compound; space group; system; functional; remark; result
RuAu5Zn6; Cmmm; -; r²SCAN; -; mean interband ε2 from 800 to 2500 nm 52
TmPO4 (thulium phosphate); I4_1/amd; holes; HSE; -; "Seebeck coefficient at 900 K (doping 1e+18 per cm³) 863 μV/K; Seebeck coefficient at 900 K (doping 1e+19 per cm³) 665 μV/K; Seebeck coefficient at 900 K (doping 1e+20 per cm³) 467 μV/K; Seebeck coefficient at 900 K (doping 1e+21 per cm³) 275 μV/K"
Sc3As2Te; P6_3/mmc; -; r²SCAN; -; bulk modulus 84 GPa
K3LiP2O7; C222_1; -; r²SCAN; -; electron effective mass 0.52 electron masses
Sc2ZrIn; I-4m2; -; GGA-PBEsol; -; volume 22 Å³ per atom
Sr2AgGeSi2; Fmmm; -; r²SCAN; -; "shear modulus 44.8 GPa; Young's modulus 107 GPa; Poisson ratio 0.20; density 4.68 g/cm³; hydrostatic bulk modulus 57.1 GPa; universal anisotropy index 0.50"
cubic TiN(100)/tetragonal Cu2ZnSiTe4(001) junction; -; -; r2SCAN+rVV10; this method failed a lab check: work of separation; work of separation 0.934 J/m²
Ag3Zn2; I4/mmm; -; r²SCAN; -; "shear modulus 22.8 GPa; Young's modulus 63.9 GPa; Poisson ratio 0.40; density 9.50 g/cm³; hydrostatic bulk modulus 105 GPa; universal anisotropy index 15"
La6Mg23P; Fm-3m; neutral vacant lanthanum site, at the La-rich extreme; r²SCAN; -; unrelaxed formation energy 3.02 eV
W3Cd/amorphous ZrO2; -; -; r2SCAN with HSE06 band edges; "a learned potential made the glass; doubtful"; hole barrier 3.971 eV
AcRhSbO; P4/nmm; -; r²SCAN; -; "absorption of a small sphere in water (400 to 700 nm) 15 μm²/μm³; absorption of a small sphere in water (700 to 1350 nm) 8.2 μm²/μm³"
C12H6N2O2S2; P21/c; -; r2SCAN+rVV10 shifted to the HSE06 gap; -; "calculated onset above band gap 0.00 eV; onset of direct absorption at 10 per μm 1.61 eV; direct absorption at 589 nm 16 per μm; efficiency of an ideal solar cell 0.5 μm thick by direct absorption 29.5 %"
Sc4ZnS2; Cmcm; -; r2SCAN with the coupling to phonons; -; Sommerfeld coefficient γ in r2SCAN, with any correction for spin-orbit coupling 19.66 mJ/(mol K²)
LiMg14AlO16; P4/mmm; (001) surface; r²SCAN; -; surface energy 1.1 J/m²
La4NiIn3; Pmm2; -; GGA-PBEsol; -; volume 29 Å³ per atom
Sr5PbO6; C2/m; -; r2SCAN shifted to the HSE06 gap with spin–orbit coupling; -; "onset of direct absorption at 1 per μm 3.75 eV; calculated onset above band gap 0.00 eV; onset of direct absorption at 10 per μm 3.81 eV; direct absorption at 589 nm 0.00 per μm; efficiency of an ideal solar cell 0.5 μm thick by direct absorption 0.4 %"